Compound	Symmetry	System	Method	Midgap formation energy [eV]
chalcopyrite MgSiAs₂	I4̄2d	Si_As defect, growth conditions giving the lowest defect formation energy	r2SCAN with HSE06 band edges	1.59
K2GeAs2	Ibam	interstitial K, in the growth that favours it most	r2SCAN+rVV10 with HSE06 band edges	1.04